With Boltzmann equation in the hybrid HSE06, we obtain for trigonal lithium zirconium nitride (P-3m1, no. 164) a relative weight of the Wigner coherence term in κ_lat at room temperature (BTE with the HSE06 hybrid functional) of 2.61 %, a lattice thermal conductivity anisotropy ratio κ_max/κ_min at room temperature (BTE, HSE06) of 2.03, a lattice thermal conductivity along the least conductive direction at room temperature (BTE, HSE06) of 8.36 W/mK, a mean ratio of phonon linewidth to phonon frequency at room temperature from the Boltzmann equation with HSE06 force constants of 1.89 % and a κl,avg (HSE06, T = 300 K) of 14.1 W/mK.

With Boltzmann equation in the hybrid HSE06, we obtain for orthorhombic Ba2Cu3O5 (Cmmm, no. 65) a relative weight of the Wigner coherence term in κ_lat at room temperature (BTE with the HSE06 hybrid functional) of 8.41 % and a mean ratio of phonon linewidth to phonon frequency at room temperature from the Boltzmann equation with HSE06 force constants of 2.75 %.

Calculations on La2W2O9 (P-1) with Boltzmann equation in the hybrid HSE06 yield a relative weight of the Wigner coherence term in κ_lat at room temperature (BTE with the HSE06 hybrid functional) of 22.75 %, a lattice thermal conductivity anisotropy ratio κ_max/κ_min at room temperature (BTE, HSE06) of 1.67, a lattice thermal conductivity along the least conductive direction at room temperature (BTE, HSE06) of 1.50 W/mK, a mean ratio of phonon linewidth to phonon frequency at room temperature from the Boltzmann equation with HSE06 force constants of 2.93 % and a κl,avg (HSE06, T = 300 K) of 2 W/mK.